First-principles data

CuPF6 in R-3
functional: r2SCAN meta-GGA
density: 3.70 g/cm³
energy above competing phases: 81 meV/atom
cohesive energy: 3.93 eV/atom

MgAl2Te4 in R3m
functional: vdW-DF3-opt2
density: 4.49 g/cm³
energy above competing phases: 80 meV/atom

Rb4Th3O8 in R-3m
functional: DFT (PBE)
density: 6.16 g/cm³
cohesive energy: 5.77 eV/atom

Zr2Nb7Se in P4/mmm
functional: r2SCAN+rVV10
density: 8.20 g/cm³
energy above competing phases: 103 meV/atom
cohesive energy: 6.43 eV/atom
states at Fermi level: 0.95 per eV per atom

Li9Mn2N2Cl7 in Immm
functional: r2SCAN meta-GGA
density: 2.39 g/cm³
energy above competing phases: 58 meV/atom
cohesive energy: 3.54 eV/atom

CuAlSeS in Pmc21
functional: r2SCAN+rVV10
density: 4.26 g/cm³
energy above competing phases: 26 meV/atom
cohesive energy: 4.24 eV/atom

WFeAl4 in F222
functional: r2SCAN meta-GGA
density: 6.66 g/cm³
cohesive energy: 4.62 eV/atom
states at Fermi level: 0.269 per eV per atom

Rb2LaReO6 in Fm-3m
functional: DFT (PBE)
density: 6.07 g/cm³
cohesive energy: 5.43 eV/atom

RaBa3Nb2O9 in P63/m
functional: r2SCAN+rVV10
density: 6.07 g/cm³
energy above competing phases: 1 meV/atom
cohesive energy: 6.35 eV/atom

NaCuHfS3 in Cmcm
functional: r2SCAN meta-GGA
density: 5.21 g/cm³
energy above competing phases: 7 meV/atom
cohesive energy: 4.77 eV/atom

ZrIBr in R-3
functional: r2SCAN+rVV10
density: 5.25 g/cm³
energy above competing phases: 77 meV/atom
cohesive energy: 4.18 eV/atom
states at Fermi level: 0.00 per eV per atom

dimorphite (As4S3)
functional: r2SCAN+D4
density: 3.55 g/cm³
energy above competing phases: 12 meV/atom
measured: density 3.51 g/cm³ (dimorphite I)